With mBJ, we obtain for Be₃CdSe₄ (No. 160) a computed E_g (mBJ) of 2.40 eV.